First-principles data

With r2SCAN+rVV10, we obtain for tetragonal CH3LaO7S in P4_3 a bulk modulus of 47 GPa.

Calculations on wurtzite-stannite Cu2MgSiSe4 with derived from AMSET without the carriers' screening of phonons (r2SCAN's bands fitted to HSE06's, with spin-orbit coupling), and from the phonons' Boltzmann equation (r2SCAN+rVV10) yield a peak figure of merit with holes at 900 K for the lattice scaled from 300 K of 0.66.

With r2SCAN+rVV10, we obtain for KLaGeS4 in P21 an electron mass (along b) of 0.60 m_e, an electron mass (at 8° from a) of 1.4 m_e and an electron mass (at 8° from the normal to the ab plane) of 11 m_e.

With HSE06, we obtain for orthorhombic Ba2Cu2CoAmO7 in Pmmm a theoretical gap of one spin of 2.35 eV.

Calculations on electrons in triclinic Y6NiBr10 in P-1 with HSE06 + spin-orbit coupling yield a Seebeck coefficient at 300 K (doping 1e+18 per cm³) of -534 μV/K, a Seebeck coefficient at 300 K (doping 1e+19 per cm³) of -340 μV/K, a Seebeck coefficient at 300 K (doping 1e+20 per cm³) of -173 μV/K and a Seebeck coefficient at 300 K (doping 1e+21 per cm³) of -52 μV/K.

With r2SCAN, we obtain for monoclinic Ti6GaC3 in P2_1/m a states at the Fermi level of 0.49 per eV per atom.

With r2SCAN, we obtain for orthorhombic PrRhGe in Pnma a states at the Fermi level per eV per atom of its element (Pr 5d) of 0.61, a states at the Fermi level per eV per atom of its element (Rh 4d) of 0.62, a states at the Fermi level per eV per atom of its element (Ge 4s) of 0.035 and a states at the Fermi level per eV per atom of its element (Ge 4p) of 0.61.

Calculations on monoclinic C13H8N4S4 in C2/c with r2SCAN + spin-orbit coupling yield a valence spin splitting of 0.00 meV, a valence spin splitting coefficient α of 0.00 eV Å, a conduction spin splitting of 0.00 meV and a conduction spin splitting coefficient α of 0.00 eV Å.

With r2SCAN with HSE06 band edges, we obtain for O_i in YAlO3 perovskite (remark: further charges may be stable) a transition level above valence band (+1/0) of 1.12 eV, a transition level below conduction band (+1/0) of 6.24 eV, a transition level above valence band (0/-2) of 3.88 eV and a transition level below conduction band (0/-2) of 3.48 eV.

With r2SCAN, we obtain for monoclinic Nb10SnPb in C2/m (uniaxial [100] strain of -0.75%) a longest distance from Nb to its first shell of neighbours of 3.535 Å and a mean transverse strain of 0.264 %.

Calculations on MgHfRuRh in F-43m with r2SCAN yield an absorption of a small sphere in water (400 to 700 nm) of 18 μm²/μm³ and an absorption of a small sphere in water (700 to 1350 nm) of 6.3 μm²/μm³.

With r2SCAN+rVV10, we obtain for Ag3Sn(100)/RbTbSe2(10-14) (remark: this method failed a lab check: work of separation) a work of separation of 0.580 J/m².

Calculations on orthorhombic Rb2Te2O7 in Pbam with r2SCAN yield an energy above hull of 0.0 meV/atom, a cohesive energy of 3.71 eV/atom, a density of 5.26 g/cm³ and a formation energy with spin-orbit coupling of -1.337 eV/atom.

Calculations on cubic Fe2In2O7 in Fd-3m with r2SCAN+U yield a states at the Fermi level per eV per atom of its element (Fe 3d) of 0.18, a states at the Fermi level per eV per atom of its element (In 5s) of 0.00, a states at the Fermi level per eV per atom of its element (In 5p) of 0.007 and a states at the Fermi level per eV per atom of its element (O 2p) of 0.18.

Calculations on orthorhombic NH4F·NH3 in Pca2_1 with r2SCAN+rVV10 yield an energy above hull of 0.0 meV/atom, a cohesive energy of 3.41 eV/atom and a density of 1.09 g/cm³.

Calculations on hexagonal ordered Sr0.5Ca0.5Pt4B in P6/mmm with r2SCAN yield a formation energy of -0.7 eV per atom.